DFT results

## ZnNa4O3 (Cc)
r2SCAN results
formation enthalpy: -1.46 eV per atom

## Bi2Ga2Ni4ZrHf3 (C2)
LDA results
remark: doubtful: it includes the strain energy of another functional's geometry
formation enthalpy: -0.52 eV per atom

## MoCrW (P-4m2)
PBEsol results
formation enthalpy: 0.30 eV per atom

## MgZn2La4 (R-3m)
HSE06 results
formation enthalpy: -0.16 eV per atom

## U2Tc (Cmmm)
r2SCAN results
formation enthalpy: 0.03 eV per atom

## Zn3Au4Sc (P4/mmm)
N12 results
formation enthalpy: -0.36 eV per atom

## Ca5GeP2 (Cmce)
r2SCAN results
formation enthalpy: -1.04 eV per atom

## Bi2GeS5 (P-1)
r2SCAN+rVV10 results
formation enthalpy: -0.36 eV per atom